Calculated properties

At the r2SCAN meta-GGA level, orthorhombic Ga₂CrSb₂ (Ibam, orthorhombic) shows a field gradient Vzz (Cr) of -2.58 ×10²¹ V/m², a field gradient's asymmetry (Cr) of 0.13, a quadrupole coupling size (Cr) of 9.35 MHz, a highest NQR line (Cr) of 4.69 MHz, a field gradient Vzz (Ga) of -5.67 ×10²¹ V/m² and a field gradient's asymmetry (Ga) of 0.07.